When ThCr2Si2-type Co2SrSi2 is calculated with DFT-PBEsol, the unit-cell volume is 159.1 Å³ and the number of atoms in the cell is 10. We ran MACE-MPA-0 (machine-learned potential) on orthorhombic GeSi3O8 (#71) and found that its conventional cell volume is 203.8 Å³ and its number of formula units Z is 2. We ran r2SCAN+U on monoclinic Cu2AgF4 (#15) and found that its conventional cell volume is 347.5 Å³, its number of atoms in the cell is 28 and its volume per atom is 12.41 Å³. When hemimorphite (Zn4Si2O7(OH)2·H2O) is calculated with DFT (r2SCAN), the volume of the conventional unit cell is 459.6 Å³, the number of formula units Z is 2 and the volume per atom is 11.49 Å³. We ran DFT-PBEsol on Mn3HgS2Te2 (P3m1) (remark: not the ground state) and found that its unit cell volume (Z = 1) is 208.4 Å³. We ran DFT (LDA) on cubic ZnIrTiMg (#216) and found that its unit cell volume is 231.2 Å³, its number of atoms in the cell is 16 and its volume per atom is 14.45 Å³. When delafossite ScCuO2 (#166) is calculated with DFT (r2SCAN), the unit cell volume (hexagonal axes, Z = 3) is 152.5 Å³ and the volume per atom is 12.71 Å³. When trigonal MgTe (#164) is calculated with r2SCAN+rVV10, the unit cell volume (Z = 2) is 132.2 Å³. When monoclinic NiCoSi2 (#11) is calculated with DFT (r2SCAN), the cell volume is 93.68 Å³, the number of atoms in the cell is 8 and the volume per atom is 11.71 Å³. We ran DFT-PBEsol on Pb2OSe (P4/nmm) and found that its unit cell volume is 192.2 Å³ and its number of formula units Z is 2. When orthorhombic ordered In0.25Al0.75Sb (#25) is calculated with DFT (LDA), the volume of the unit cell (8 atoms) is 239.2 Å³ and the volume per atom is 29.90 Å³. We ran DFT (r2SCAN) on tetragonal Mn4La3O12 (#139) and found that its volume of the conventional unit cell is 440.4 Å³ and its number of atoms in the cell is 38. We ran r2SCAN+U on orthorhombic MnBrCl (#33) and found that its volume of the conventional unit cell (Z = 4) is 294.7 Å³. When Mg4IrPdIn2 (P-6m2) is calculated with hybrid DFT (HSE06), the unit-cell volume is 156.5 Å³ and the number of formula units Z is 1. When MnGeS3 (P21/m) is calculated with r2SCAN+rVV10, the cell volume is 587.4 Å³ and the number of formula units Z is 6. We ran DFT (r2SCAN) on AgSn2Sb3 (Cc) and found that its cell volume (Z = 4) is 819.6 Å³ and its volume per atom is 34.15 Å³. When orthorhombic ZnCu2SiTe4 (#40) is calculated with DFT (r2SCAN), the unit cell volume (Z = 4) is 851.0 Å³. We ran r2SCAN+rVV10 on Ba4RhO (P2/m) and found that its cell volume V (6 atoms) is 227.3 Å³. We ran DFT (r2SCAN) on orthorhombic Ga3Ag5Ca2 (#36) and found that its cell volume V (Z = 4) is 797.2 Å³. We ran DFT-PBEsol on tetragonal K2Cs2OI2 (#139) and found that its cell volume V (Z = 2) is 540.7 Å³ and its volume per atom is 38.62 Å³. When orthorhombic ordered ZrSi0.5Ge0.5 (#47) is calculated with DFT-PBE, the unit cell volume (4 atoms) is 75.53 Å³. When In3Ga5NAs7 (P1) is calculated with PET-OMat-S (machine-learned potential), the volume of the conventional unit cell (16 atoms) is 355.3 Å³ and the volume per atom is 22.21 Å³. When Nb2SnO6 (C2/c) is calculated with PBEsol0+SOC, the unit cell volume (Z = 4) is 453.7 Å³. When tetragonal GaPd2SrSi (#129) is calculated with SevenNet-0 (machine-learned potential), the unit cell volume is 195.3 Å³, the number of atoms in the cell is 10 and the volume per atom is 19.53 Å³. When HfNiSi4 (C2/m) is calculated with PET-OMat-S (machine-learned potential), the volume of the unit cell (Z = 2) is 188.1 Å³. When trigonal In2Pd4Sc3 (#164) is calculated with DFT (r2SCAN), the unit cell volume is 162.1 Å³ and the number of atoms in the cell is 9. When monoclinic Rh16Sr5O32 (#10) is calculated with DFT (r2SCAN), the cell volume V (Z = 1) is 737.2 Å³ and the volume per atom is 13.91 Å³. When tetragonal PbCsIF2 (#123) is calculated with AM05, the cell volume V (5 atoms) is 162.6 Å³. When rhombohedral InTl4Rb3I8 (#166) is calculated with r2SCAN+rVV10, the cell volume (hexagonal axes) is 2132 Å³ and the number of atoms in the cell is 48. We ran r2SCAN+SOC on tetragonal AgZn2W (#123) and found that its volume of the unit cell is 60.03 Å³ and its number of atoms in the cell is 4. We ran DFT-PBE on monoclinic Ta2LuScO8 (#3) and found that its volume of the conventional unit cell is 149.0 Å³ and its number of formula units Z is 1. When monoclinic RuMn2Br7 (#12) is calculated with DFT (r2SCAN), the unit-cell volume is 1142 Å³ and the number of atoms in the cell is 40.